Calculated properties

Calculations on Rh2PdAuNi4Ge4 in I4mm (-0.8% biaxial strain in the (001) plane) with BLYP yield a density of states N(E) averaged over approximately E_F ± 0.4 eV of 0.306 states/eV per atom. Calculations on Zn substituting for Nb in Nb3Au in Pm-3n (1 in 24) with SevenNet-l3i5 (machine-learned potential) yield a ΔE_sub of 0.31 eV. With r2SCAN+rVV10, we obtain for C6H5Ag2ClO5S in P21/c a m*_e (∥ layers) of 5.8 m_e, an electron DOS effective mass of 6.0 m_e, a 300 K effective density of conduction-band states N_C of 3.6e+20 cm⁻³, an energy distance from the lowest conduction band to the next of 0.00 eV, an effective mass of holes of 3.0 m_e and an in-plane hole effective mass of 2.0 m_e. With r2SCAN, we obtain for trigonal TiSi₃C₄ in P3m1, #156 a unit-cell parameter a of 3.126 angstrom, a unit-cell edge length c of 10.40 angstrom, a mass per unit volume of 3.398 g cm⁻³ and a mean nearest-neighbor separation of 1.906 angstrom. Calculations on mobile holes (h⁺) in rhombohedral Sc₃InS₆ in R3, #146 with r2SCAN + SOC yield a (S²σ/τ)_max at T = 300 K of 10 ×10¹⁰ W/(m K² s), a (S²σ/τ)_max at T = 600 K of 28 ×10¹⁰ W/(m K² s) and a (S²σ/τ)_max at T = 900 K of 40 ×10¹⁰ W/(m K² s). Calculations on a neutral H vacancy in Ca5Sn3H in Fmmm (36-atom cell) with r2SCAN+SOC yield a density of states N(E) averaged over approximately E_F ± 0.4 eV of 0.432 states/eV per atom. With PBEsol, we obtain for orthorhombic Si₃Se₄ in Pbam, #55 (ε_[010] = -0.8%, uniaxial) a frequency of the lowest Γ-point optical mode (negative values denote imaginary frequencies) of 47.18 cm⁻¹. With r2SCAN+U, we obtain for α-Cu₃(AsO₄)₂ in P2₁/c, #14 an elastic shear modulus of 49 GPa and an elastic modulus of 127 GPa. Calculations on tetragonal Pd₅BiSb in P4/mmm, #123 with r2SCAN yield a per-atom electron population of the occupied Sb(5s) states of 1.5, a centroid of the occupied Sb 5s PDOS (E_F = 0) of -10.67 eV, a per-atom electron population of the occupied Sb(5p) states of 3.3 and a centroid of the occupied Sb 5p PDOS (E_F = 0) of -4.49 eV. Calculations on monoclinic Sn₃PbO₈ in Pm, #6 ((001) biaxial strain, ε_∥ = +2%, ε_⊥ = 0) with HSE06 yield a calculated electronic band gap of 1.51 eV. With PBEsol, we obtain for BaLu2As2 in I4/mmm a basal-plane ρλ of 19.19 10⁻¹⁶ Ω m², a ρ_0 × λ (∥ c) of 17.06 10⁻¹⁶ Ω m², a Poisson's ratio ν_H in the Hill approximation of 0.289, a longitudinal wave velocity of the polycrystalline aggregate of 2.910 km/s, an isotropic aggregate V_S of 1.585 km/s and a Debye temperature Θ_D from the average sound velocity of 174.0 K. Calculations on monoclinic Sb₂SO₆ in C2/c, #15 with PBEsol yield a V/N of 13.4 Å3/atom. With PBEsol, we obtain for RuNi2Cu in P-6m2 a frequency of the lowest Γ-point optical mode (negative values denote imaginary frequencies) of 99.50 cm⁻¹. Calculations on orthorhombic La₄N₂Te₃ in Pnma, #62 with r2SCAN+rVV10 shifted to the HSE06 gap yield a calculated absorption onset relative to the band gap of 0.54 eV, a direct absorption edge (α = 10 μm⁻¹) of 2.67 eV, a direct optical absorption coefficient α at λ = 589 nm of 1.6 per μm and an ideal solar cell efficiency for a 0.5 μm thick absorber with direct absorption only of 16.6 %. With r2SCAN, we obtain for Nb3W3Mo2 in Immm a CIELAB lightness of 80, a CIE 1976 a* coordinate of 2, a b* of 0.00 and a CIELAB chroma C* of 2. Calculations on tetragonal CaIrSn in P4/nmm, #129 with r2SCAN yield a frequency of the lowest Γ-point optical mode (negative values denote imaginary frequencies) of 87.17 cm⁻¹. Calculations on RbPbPSe4 in P21/m with r2SCAN+rVV10 yield an energy above hull (E_hull) of 0.0 meV per atom, a cohesive energy E_c of 3.29 eV atom⁻¹, a mass per unit volume of 5.10 g cm⁻³ and a DFT+SOC formation energy of -0.641 eV atom⁻¹. With PBEsol, we obtain for orthorhombic KLiO in Cmce, #64 (strained +0.75% in shear between [100] and [010]) (remark: doubtful: the cell may not be fully relaxed) a frequency of the lowest Γ-point optical mode (negative values denote imaginary frequencies) of -25.94 cm⁻¹. Calculations on electrons in BiInS in C2/m with HSE06 + SOC yield a (S²σ/τ)_max at T = 300 K of 3.2 ×10¹⁰ W/(m K² s), a (S²σ/τ)_max at T = 600 K of 9.7 ×10¹⁰ W/(m K² s) and a (S²σ/τ)_max at T = 900 K of 26 ×10¹⁰ W/(m K² s). Calculations on monoclinic Ba₇Ca₅ in C2/m, #12 with r2SCAN yield a V/N of 56.7 Å3/atom. With r2SCAN shifted to the HSE06 gap + SOC, we obtain for Mg3BiN in Pm-3m a direct optical absorption coefficient α at λ = 589 nm of 13 per μm and an ideal solar cell efficiency for a 0.5 μm thick absorber with direct absorption only of 22.6 %. With r2SCAN, we obtain for sodium replacing tellurium (NaTe) in α-TeO₂ (12.5% Na-doped) an average nearest-neighbor distance at the 4-coordinate dopant site of 2.342 angstrom and a relative change in mean atomic volume of -4.913 %. Calculations on aluminum replacing zinc (AlZn) in orthorhombic ordered Cd₀.₅Zn₀.₅O in Pna2₁, #33 with r2SCAN with HSE06 band edges (remark: further charges may be stable; Its formation energy is below zero at every Fermi level, so either the crystal takes up this defect in bulk, or a competing phase that would limit it isn't listed) yield a (0/1+) level relative to the valence band maximum of 1.58 eV and a donor ionization energy (0/1+) of 0.02 eV. Calculations on the (101) surface of tetragonal Th₂Ge in I4/mcm, #140 (6.9 Å thick) with SevenNet-0 (machine-learned potential) yield a surface energy γ of 0.92 J m⁻².